With HSE06 + SOC, we obtain for holes in CsNbN2 (Fd-3m) a (PF/τ)_max (300 K) of 37 ×10¹⁰ W/(m K² s), a (PF/τ)_max (600 K) of 60 ×10¹⁰ W/(m K² s) and a (PF/τ)_max (900 K) of 73 ×10¹⁰ W/(m K² s). With r²SCAN + SOC, we obtain for electrons in monoclinic TlRb₃O₃ (P2₁/c) a (PF/τ)_max (300 K) of 2.8 ×10¹⁰ W/(m K² s), a (PF/τ)_max (600 K) of 7.6 ×10¹⁰ W/(m K² s) and a (PF/τ)_max (900 K) of 13 ×10¹⁰ W/(m K² s). With r²SCAN + SOC, we obtain for electrons in Ba2Mg2As2O (C2/m) a (PF/τ)_max (300 K) of 3.1 ×10¹⁰ W/(m K² s), a (PF/τ)_max (600 K) of 11 ×10¹⁰ W/(m K² s) and a (PF/τ)_max (900 K) of 23 ×10¹⁰ W/(m K² s). With r²SCAN + SOC, we obtain for holes in eulytine (Bi₄Si₃O₁₂) a (PF/τ)_max (300 K) of 8.5 ×10¹⁰ W/(m K² s), a (PF/τ)_max (600 K) of 14 ×10¹⁰ W/(m K² s) and a (PF/τ)_max (900 K) of 16 ×10¹⁰ W/(m K² s). Calculations on electrons in rutile (TiO₂) with HSE06 + SOC yield a (PF/τ)_max (300 K) of 57 ×10¹⁰ W/(m K² s), a (PF/τ)_max (600 K) of 120 ×10¹⁰ W/(m K² s) and a (PF/τ)_max (900 K) of 150 ×10¹⁰ W/(m K² s). Calculations on electrons in triclinic Ag₉BS₆ (P1) with HSE06 + SOC yield a (PF/τ)_max (300 K) of 1.8 ×10¹⁰ W/(m K² s), a (PF/τ)_max (600 K) of 4.8 ×10¹⁰ W/(m K² s) and a (PF/τ)_max (900 K) of 8.3 ×10¹⁰ W/(m K² s). With HSE06 + SOC, we obtain for electrons in BaAl2Te2Se2 (Cccm) a (S²σ/τ)_max at T = 300 K subject to abs(S) ≥ 100 μV/K of 2.7 ×10¹⁰ W/(m K² s) and a (S²σ/τ)_max at T = 600 K subject to abs(S) ≥ 100 μV/K of 11 ×10¹⁰ W/(m K² s). Calculations on electrons in monoclinic SbS₂ (C2/m) with HSE06 + SOC yield a (PF/τ)_max (300 K) of 12 ×10¹⁰ W/(m K² s), a (PF/τ)_max (600 K) of 39 ×10¹⁰ W/(m K² s) and a (PF/τ)_max (900 K) of 65 ×10¹⁰ W/(m K² s). Calculations on electrons in monoclinic RbGeCl₃ (P2₁/m) with HSE06 + SOC yield a (PF/τ)_max (300 K) of 13 ×10¹⁰ W/(m K² s), a (PF/τ)_max (600 K) of 41 ×10¹⁰ W/(m K² s) and a (PF/τ)_max (900 K) of 63 ×10¹⁰ W/(m K² s). Calculations on electrons in alpha-Li₃BN₂ with HSE06 + SOC yield a (PF/τ)_max (300 K) of 11 ×10¹⁰ W/(m K² s), a (PF/τ)_max (600 K) of 28 ×10¹⁰ W/(m K² s) and a (PF/τ)_max (900 K) of 53 ×10¹⁰ W/(m K² s). Calculations on holes in orthorhombic CaBr₂ with HSE06 + SOC yield a (PF/τ)_max (300 K) of 5.6 ×10¹⁰ W/(m K² s), a (PF/τ)_max (600 K) of 18 ×10¹⁰ W/(m K² s) and a (PF/τ)_max (900 K) of 27 ×10¹⁰ W/(m K² s). With r²SCAN + SOC, we obtain for holes in portlandite CaO₂H₂ a (PF/τ)_max (300 K) of 20 ×10¹⁰ W/(m K² s), a (PF/τ)_max (600 K) of 50 ×10¹⁰ W/(m K² s) and a (PF/τ)_max (900 K) of 69 ×10¹⁰ W/(m K² s).